First-principles data

1. ordered KHfBr2.5Cl0.5 in Amm2: r2SCAN meta-GGA volume per atom 29.6 Å3/atom
2. SrSn2Se3 in Immm, (103) surface, ending in SrSn2Se3 over SrSn2Se3: r2SCAN+rVV10 surface energy σ 0.35 J/m²
3. CaSbO(AsO4) in P212121: r2SCAN meta-GGA energy above hull (E_hull) 102 meV per atom, cohesive energy per atom 4.63 eV/atom, volumetric mass density 4.41 g/cm3, formation enthalpy with spin-orbit coupling -1.912 eV/atom
4. Mg3HgSe4 in P-43m: r2SCAN and r2SCAN+rVV10 static ε_r 9.2
5. ordered Cd0.25Zn0.75O in Pmn21, (100) slab, CdZnO2 termination above O, from the bulk band edges: r2SCAN meta-GGA surface electron affinity χ 4.88 eV
6. yttrium scandate in R-3, electrons as charge carriers: HSE06 with spin–orbit coupling S at carrier concentration 1e+18 cm⁻³ and T = 600 K -789 uV/K, S at carrier concentration 1e+19 cm⁻³ and T = 600 K -591 uV/K, S at carrier concentration 1e+20 cm⁻³ and T = 600 K -393 uV/K, S at carrier concentration 1e+21 cm⁻³ and T = 600 K -205 uV/K
7. Cr2B3 in Cmcm, uniaxially strained by -0.5% along [010]: r2SCAN meta-GGA density of states within about 0.2 eV of the Fermi energy 0.592 states/eV per atom, strain energy 0.398 meV per atom, applied uniaxial stress (σ > 0 for tension) -2.883 GPa
8. LiLaOS in P4/nmm: r2SCAN meta-GGA r2SCAN band gap without spin-orbit coupling 3.67 eV
9. Sr2TaNO3 in Cmcm: DFT (PBEsol) (remark: doubtful) one-third of the trace of the high-frequency dielectric tensor 5.770, directionally averaged long-wavelength refractive index 2.402
10. SrLaAuTe2Se in Cmcm: r2SCAN+rVV10 electron effective mass along the a axis 0.31 m0, effective mass of electrons along the crystallographic b axis 0.52 m0, electron effective mass m_e* along the c direction 0.55 m0
11. ordered In0.625Al0.375As0.5Sb0.5 in R3m: HSE06 hybrid DFT computed E_g 0.16 eV
12. ordered Ag2ZnIn0.5Ga0.5 in Cmmm, uniaxially strained by +0.75% along [001]: PET-MAD-S 1.6 (machine-learned potential) lowest zone-center optical phonon frequency (negative if imaginary) 33.80 cm⁻¹